Task: estimate the r²SCAN+D4 result for PtLi₂S₂ in C2/m.
Answer: magnetic moment per formula unit 0.00 μB

Task: estimate the r2SCAN meta-GGA result for HoPdHS in P4/nmm (remark: 4f moments left out).
Answer: net moment per formula unit 0.00 μB

Task: estimate the r²SCAN+rVV10 result for MoMnSb2 in P-3m1.
Answer: net magnetisation 1.90 μB per formula unit

Task: estimate the rev-vdW-DF2 result for TiBr₂I in Cmcm (remark: doubtful: the cell's symmetry or starting geometry may have kept it from a lower structure).
Answer: total spin moment 0.16 μB/formula unit

Q: What does r2SCAN meta-GGA give for ZrYF₇ in P2₁/m?
A: The magnetic moment is 0.00 μB per formula unit.

Q: What does DFT-LDA give for Sn₂Ti₂Ca in P4/nmm (remark: doubtful; another spin order may be lower)?
A: The total magnetic moment is 0.52 μB/formula unit.

Task: estimate the PBE+U result for RbSrVO4 in P212121.
Answer: total magnetic moment per formula unit 0.00 μB

Task: estimate the r²SCANh result for HfSn7O16 in Immm.
Answer: total magnetic moment per formula unit 0.00 μB

Q: What does DFT (PBEsol) give for VCo₆Si₄ in P6̄m2 (remark: another spin order may be lower)?
A: The total spin moment is 2.13 μB per formula unit.

Task: estimate the DFT (PBEsol) result for TiBaN₂ in P4/nmm.
Answer: total magnetic moment per formula unit 0.00 μB

Q: What does r2SCAN meta-GGA give for rock-salt NiO (remark: not the ground state)?
A: The net magnetic moment is 2.0 μB per formula unit.

Q: What does DFT (PBEsol) give for Pt₂₄Ca₇GeO₄₈ in Cmmm?
A: The total spin moment per formula unit is 0.00 μB.

Q: What does r2SCAN meta-GGA give for Fe2Ga2Ge3 in Pnma?
A: The total spin moment per formula unit is 0.00 μB.

Q: What does r2SCAN meta-GGA give for BeTaB in Imma?
A: The magnetic moment is 0.00 μB per formula unit.

Task: estimate the r2SCAN meta-GGA result for GaHf₂Sb₃ in P4̄m2.
Answer: total magnetic moment 0.00 μB per formula unit

Q: What does r²SCAN+rVV10 give for NaLi2Al3F12 in C2/c?
A: The magnetic moment is 0.00 μB per formula unit.

Q: What does HISS give for CoHgC₄N₄Se₄ in I4̄?
A: The total magnetic moment is 3.00 μB per formula unit.

Task: estimate the r2SCAN meta-GGA result for Ag2ZnGa in Pmm2.
Answer: net magnetisation 0.00 μB per formula unit

Q: What does DFT (PBEsol) give for IrNiSi in Pnma?
A: The total spin moment is 0.00 μB per formula unit.

Q: What does DFT (PBEsol) give for FeMnB₂ in P2₁/m?
A: The total spin moment is 3.09 μB per formula unit.

Task: estimate the LDA (VWN) result for MnCoSe2 in P-4m2 (remark: doubtful; other calculations of this phase find no net moment).
Answer: net magnetic moment 1.25 μB per formula unit

Task: estimate the r²SCAN+rVV10 result for Ga₉Pd₂Sr₃ in Immm.
Answer: total spin moment 0.00 μB/formula unit

Q: What does r2SCAN meta-GGA give for Sr2MgWO6 in P21/c?
A: The total spin moment per formula unit is 0.00 μB.

Q: What does r2SCAN meta-GGA give for TaTi in P4/mmm?
A: The magnetic moment is 0.00 μB per formula unit.